First-principles data

Within PBE+rVV10L, hexagonal Cl1 Mn2 P1 in P6̄m2, #187 is found to have a total magnetic moment per formula unit of 0.00 μB. double perovskite Sr₂NiMoO₆ in I4/m, #87 was studied in r²SCAN, where its net magnetic moment equals 0.00 μB per formula unit. tetragonal Cu1 Li1 O1 in I4/mmm, #139 was studied in r²SCAN, where its net magnetic moment equals 0.00 μB per formula unit. EuCl2 in Pnma was studied in r²SCAN, where its net magnetic moment per formula unit equals 7.00 μB. Within r²SCAN, hexagonal Al1 B30 Nb13 V1 in P6̄m2, #187 is found to have a magnetic moment of 0.00 μB per formula unit. rhombohedral Bi3 S6 Sc1 in R3̄, #148 was studied in HSE, where its net moment equals 0.00 μB per formula unit. Within r2SCAN+rVV10, monoclinic Cd5 Mg2 S9 Zn2 in C2, #5 is found to have a magnetic moment per formula unit of 0.00 μB. Within r²SCAN, cubic Rh3 Ti5 in Im3̄m, #229 is found to have a magnetic moment per formula unit of 0.00 μB.